DFT results

[DFT (r2SCAN)] LiAcBe2H8 (space group P-3): energy above the convex hull = 13 meV per atom, cohesive energy Ec = 3.00 eV atom⁻¹, ρ = 3.44 g/cm^3, ΔEf with SOC = -0.382 eV atom⁻¹
[DFT (r2SCAN)] Sr2RhIr3Ge4 (space group P-4m2): density of states at the Fermi level with spin-orbit coupling = 0.44 per eV per atom
[DFT (r2SCAN)] ErCoC2 (space group Amm2): √⟨u²⟩ per Cartesian component for Er at 298 K = 0.063 angstrom, √⟨u²⟩ per Cartesian component for Co at 298 K = 0.062 angstrom, √⟨u²⟩ per Cartesian component for C at 298 K = 0.068 angstrom
[DFT (r2SCAN)] Pd8In2As (space group P4/mmm): lightness (L*) = 84, color coordinate a* = 0.00, CIE b* = 7, metric chroma C*ab = 7